DFT results

We ran DFT (r2SCAN) on Cu2 Hf2 Ta3 Zr1 (I4mm) and found that its cell volume is 290.0 Å³, its number of formula units Z is 2 and its volume per atom is 18.13 Å³.
We ran r2SCAN+rVV10 on C20H32O6 (C2) and found that its cell volume is 968.6 Å³ and its number of formula units Z is 2.
When Mn1 Pd7 (Fm-3m) is calculated with DFT (r2SCAN), the cell volume is 477.8 Å³ and the number of formula units Z is 4.
When Ca2 O7 Sb2 (Imma) is calculated with hybrid DFT (HSE06), the cell volume (Z = 4) is 557.9 Å³.
When Be1 Ca1 H4 (I41/a) is calculated with DFT (r2SCAN), the cell volume (24 atoms) is 223.9 Å³.
When As1 Sb1 Se1 Te2 (C2) is calculated with SevenNet-l3i5 (machine-learned potential) (remark: doubtful: it relaxed to a cell whose proportions differ from the given one's by over 8%), the cell volume (20 atoms) is 661.1 Å³.
When Rb3GdF6 (P-3m1) is calculated with DFT (r2SCAN), the cell volume (10 atoms) is 195.4 Å³.
When B2 TiRu (Pm-3m) is calculated with MACE-MPA-0 (machine-learned potential), the cell volume (Z = 1) is 29.13 Å³.
When Rh3 Te2 (Cmcm) is calculated with DFT (r2SCAN), the cell volume (20 atoms) is 360.6 Å³ and the volume per atom is 18.03 Å³.
When Ba1 Si8 Sr3 (P-3m1) is calculated with DFT-PBEsol, the cell volume is 279.0 Å³ and the number of atoms in the cell is 12.
We ran PET-OMat-S (machine-learned potential) on Mg3Zn2HgS6 (P3m1) and found that its cell volume (Z = 1) is 273.0 Å³.
We ran DFT-PBE on Ge2 In1 Mn1 Sr2 (Pnma) and found that its cell volume (24 atoms) is 607.9 Å³.
When Al2 In2 La1 (I4/mmm) is calculated with PET-MAD-S 1.6 (machine-learned potential), the cell volume is 237.4 Å³ and the number of formula units Z is 2.
When chalcopyrite AgInS2 (I-42d) is calculated with DFT (r2SCAN), the cell volume (Z = 4) is 394.0 Å³.
When KNa2Ni2F7 (I4/mmm) is calculated with PBE+U, the cell volume (24 atoms) is 320.9 Å³.
When tetragonal CaWO4 is calculated with r2SCAN+rVV10, the cell volume is 306.7 Å³ and the number of atoms in the cell is 24.
We ran DFT (r2SCAN) on La1 N1 Sc2 Tl1 (P4/mmm) and found that its cell volume (5 atoms) is 105.9 Å³.
We ran DFT (r2SCAN) on Mg1 Si1 (Cmcm) and found that its cell volume is 148.6 Å³ and its number of atoms in the cell is 8.
We ran DFT (r2SCAN) on C1 K1 N1 O1 (R3m) and found that its cell volume (hexagonal axes, Z = 3) is 237.8 Å³ and its volume per atom is 19.82 Å³.
We ran DFT (r2SCAN) on As1 O5 Sc1 Sr1 (C2/c) and found that its cell volume (Z = 4) is 439.7 Å³.
We ran DFT (r2SCAN) on As1 Ba1 Cu1 (P63/mmc) and found that its cell volume (Z = 2) is 150.5 Å³.
When La5 Pt2 Rh2 (Cmce) is calculated with DFT (r2SCAN), the cell volume is 931.7 Å³, the number of formula units Z is 4 and the volume per atom is 25.88 Å³.
When Si3Ge (P-4m2) is calculated with SCAN, the cell volume is 82.50 Å³ and the number of formula units Z is 1.
When C16H12Br2F2S2 (P-1) is calculated with r2SCAN+rVV10, the cell volume is 752.8 Å³, the number of atoms in the cell is 68 and the volume per atom is 11.07 Å³.